Computed values

Compound & Space group & Method & Result & experiment \\
\hline
Li2Sn(OH)6·2H2O & P21/c & r²SCAN & distance to the convex hull 0.0 meV per atom; atomization energy per atom 3.86 eV atom⁻¹; ρ 2.61 g/cm3; formation enthalpy with spin-orbit coupling -1.358 eV atom⁻¹ & - \\
Lu2O3 & R-3c & r²SCAN & distance to the convex hull 44 meV per atom; atomization energy per atom 7.25 eV atom⁻¹; ρ 9.72 g/cm3 & Lu2O3 (cubic, Ia-3): density = 9.41 g/cm³ (298 K) \\
ThV$_2$O$_6$ & C2/m & r2SCAN+U & distance to the convex hull 26 meV per atom; ρ 6.47 g/cm3; formation enthalpy with spin-orbit coupling -3.050 eV atom⁻¹ & - \\
TlYTe$_2$ & R-3m & r2SCAN+rVV10 & distance to the convex hull 0.0 meV per atom; atomization energy per atom 4.17 eV atom⁻¹; ρ 6.68 g/cm3; formation enthalpy with spin-orbit coupling -1.204 eV atom⁻¹ & density = 6.49 g/cm³ (α-NaFeO2 type, X-ray density) \\
CsBiMgTe3 & P21/m & r2SCAN+rVV10 & distance to the convex hull 13 meV per atom; atomization energy per atom 2.96 eV atom⁻¹; ρ 5.20 g/cm3; formation enthalpy with spin-orbit coupling -0.804 eV atom⁻¹ & - \\
BaSrY4Cu2O10 & Pmc21 & r2SCAN+U & distance to the convex hull 18 meV per atom; ρ 5.94 g/cm3 & - \\
Gd4Zr3O12 & P-1 & r²SCAN & distance to the convex hull 11 meV per atom; atomization energy per atom 7.30 eV atom⁻¹; ρ 7.06 g/cm3 & - \\
Ba2MnTiO6 & Fm-3m & r2SCAN+U & distance to the convex hull 64 meV per atom; ρ 6.38 g/cm3 & - \\
gallium(III) arsenate (GaAsO$_4$) & I4$_1$md & r²SCAN & distance to the convex hull 54 meV per atom; atomization energy per atom 4.44 eV atom⁻¹; ρ 6.05 g/cm3 & GaAsO4 (hexagonal, P3121): density = 4.2 g/cm³ \\
LaY$_{15}$O$_{24}$ & C2 & r²SCAN & distance to the convex hull 7 meV per atom; atomization energy per atom 7.20 eV atom⁻¹; ρ 5.09 g/cm3 & - \\
Na$_3$Ca$_2$RuO$_6$ & C2/m & r²SCAN & distance to the convex hull 0.0 meV per atom; atomization energy per atom 4.71 eV atom⁻¹; ρ 3.82 g/cm3 & - \\
Rb$_3$Y$_2$ScTe$_6$ & C2/m & r2SCAN+rVV10 & distance to the convex hull 5 meV per atom; atomization energy per atom 4.13 eV atom⁻¹; ρ 4.82 g/cm3; formation enthalpy with spin-orbit coupling -1.585 eV atom⁻¹ & - \\
CsRbFeBr$_4$ & P-1 & r2SCAN+U+rVV10 & distance to the convex hull 21 meV per atom; ρ 3.95 g/cm3 & - \\
Fe2Mo3O12 & Pbcn & r2SCAN+U & distance to the convex hull 0.0 meV per atom; ρ 3.49 g/cm3 & - \\
CaIn$_2$F$_8$ & C2/m & r²SCAN & distance to the convex hull 31 meV per atom; atomization energy per atom 4.43 eV atom⁻¹; ρ 5.49 g/cm3 & - \\
titanium metaphosphate (TiP$_3$O$_9$) & Cc & r2SCAN+U & distance to the convex hull 7 meV per atom; ρ 2.82 g/cm3 & - \\
Sr2P2Se6 & P21/c & r2SCAN+rVV10 & distance to the convex hull 0.0 meV per atom; atomization energy per atom 3.86 eV atom⁻¹; ρ 4.43 g/cm3 & - \\
Rb$_2$Sb$_2$Se$_3$S & P1 & r2SCAN+rVV10 & distance to the convex hull 21 meV per atom; atomization energy per atom 3.12 eV atom⁻¹; ρ 4.13 g/cm3; formation enthalpy with spin-orbit coupling -0.807 eV atom⁻¹ & - \\
Cs$_8$Au$_4$Br$_3$Cl & R-3m & r2SCAN+rVV10 & distance to the convex hull 79 meV per atom; atomization energy per atom 2.85 eV atom⁻¹; ρ 4.83 g/cm3; formation enthalpy with spin-orbit coupling -1.114 eV atom⁻¹ & - \\
Rb$_3$BrCl$_6$ & Pbam & r2SCAN+rVV10 & distance to the convex hull 73 meV per atom; atomization energy per atom 2.60 eV atom⁻¹; ρ 2.97 g/cm3 & - \\
MnTh2Se5 & C2/c & r2SCAN+rVV10 & distance to the convex hull 0.0 meV per atom; atomization energy per atom 5.48 eV atom⁻¹; ρ 7.64 g/cm3; formation enthalpy with spin-orbit coupling -1.763 eV atom⁻¹ & - \\
NaZnRhF6 & P-31c & r²SCAN & distance to the convex hull 0.0 meV per atom; atomization energy per atom 3.83 eV atom⁻¹; ρ 4.36 g/cm3 & - \\
C$_{12}$H$_{10}$CuN$_6$O$_3$ & P-1 & r2SCAN+rVV10 & distance to the convex hull 255 meV per atom; atomization energy per atom 5.06 eV atom⁻¹; ρ 1.92 g/cm3 & - \\
CsPaS$_3$ & Pm-3m & r2SCAN+rVV10 & distance to the convex hull 0.0 meV per atom; atomization energy per atom 5.22 eV atom⁻¹; ρ 5.23 g/cm3; formation enthalpy with spin-orbit coupling -1.856 eV atom⁻¹ & - \\